compound  symmetry  case  functional  remark  result
lanthanum aluminum germanide  P-6m2  -  PBEsol  -  DOS near EF (about ±0.2 eV) 0.190 states/eV per atom; Fermi velocity averaged over the Fermi surface 3.541 10⁵ m/s
BaPd2As2  C2/m  at 3 GPa  r²SCAN  doubtful  DOS near EF (about ±0.2 eV) 0.414 states/eV per atom
Ga2PN  P4/mmm  -  LAK  -  DOS near EF (about ±0.2 eV) 0.399 states/eV per atom; Fermi velocity averaged over the Fermi surface 5.005 10⁵ m/s
ZrVB4  P6/mmm  -  HSE06  -  DOS near EF (about ±0.2 eV) 0.250 states/eV per atom
MgPdCuSi  F-43m  -  PBEsol  -  DOS near EF (about ±0.2 eV) 0.263 states/eV per atom; Fermi velocity averaged over the Fermi surface 9.651 10⁵ m/s; GH 28.14 GPa; polycrystalline Young's modulus (Hill) 78.82 GPa; elastic stiffness c11 148.7 GPa; elastic stiffness c12 123.6 GPa
Sc5SeS4  Immm  -1% strain applied along the [100] axis  HSEsol  -  DOS near EF (about ±0.2 eV) 0.420 states/eV per atom; E_strained − E_unstrained 0.485 meV/atom; uniaxial stress (+ tensile, − compressive) -0.888 GPa
scandium disilicide  Cmcm  -  r²SCAN  -  DOS near EF (about ±0.2 eV) 0.365 states/eV per atom
MnBi2FeO6  R-3  -  PBEsol  -  DOS near EF (about ±0.2 eV) 0.393 states/eV per atom; degree of spin polarisation around EF -98.43 %; largest single-site spin moment (m_max) 3.495 Bohr magnetons
Y3PdIn5  P-62m  -0.75% strain applied along the [1-100] axis  AM05  -  DOS near EF (about ±0.2 eV) 0.320 states/eV per atom
Mg2Ir3Zn3  Amm2  -  HSE06  -  DOS near EF (about ±0.2 eV) 0.315 states/eV per atom
YNiZn3  P21/m  -  HSE06  -  DOS near EF (about ±0.2 eV) 0.503 states/eV per atom
(0001)-oriented Co2Sn3 surface  P63/mmc  18.9 Å thin film  HSE06  -  DOS near EF (about ±0.2 eV) 0.371 states/eV per atom
Ti3S4Te2  P-3m1  -  LDA  -  DOS near EF (about ±0.2 eV) 0.418 states/eV per atom
Sb2AlNAs2  P-3m1  -  HSE06  -  DOS near EF (about ±0.2 eV) 0.195 states/eV per atom
Ta2RhNiCu2Al2  P-4m2  -  SG4  -  DOS near EF (about ±0.2 eV) 0.345 states/eV per atom
C54 titanium digermanide  -  -1% isotropic strain within the (001) plane  MS-PBEl  -  DOS near EF (about ±0.2 eV) 0.352 states/eV per atom; E_strained − E_unstrained 2.897 meV/atom; mean in-plane stress σ∥ (positive = tensile) -2.839 GPa
Zn4Cu2Ga  I4/mmm  -  LDA  -  DOS near EF (about ±0.2 eV) 0.265 states/eV per atom
B19 WIr  -  -  vdW-DF-C09  -  DOS near EF (about ±0.2 eV) 0.615 states/eV per atom; Fermi velocity averaged over the Fermi surface 5.871 10⁵ m/s
NiCu2Pt  P4/mmm  at the lattice parameters of NiCu2In  PBEsol  -  DOS near EF (about ±0.2 eV) 1.327 states/eV per atom; Fermi velocity averaged over the Fermi surface 2.584 10⁵ m/s; degree of spin polarisation around EF -24.30 %; largest single-site spin moment (m_max) 0.188 Bohr magnetons
TaNb6Pd  I4/mmm  -  r²SCAN  -  DOS near EF (about ±0.2 eV) 0.774 states/eV per atom
ScCoF6  R-3  -  r²SCAN  doubtful: the average over energy may be far from the value at the Fermi level itself, and can even change the other way  DOS near EF (about ±0.2 eV) 0.657 states/eV per atom
HfZrMoNi  P4mm  -  SCAN  -  DOS near EF (about ±0.2 eV) 0.835 states/eV per atom; Fermi velocity averaged over the Fermi surface 3.547 10⁵ m/s
Sc5SnSe4  I4/m  -  TPSS  -  DOS near EF (about ±0.2 eV) 0.507 states/eV per atom
Sr2Ag2PtO2Se2  I4/mmm  -  LDA  -  DOS near EF (about ±0.2 eV) 0.418 states/eV per atom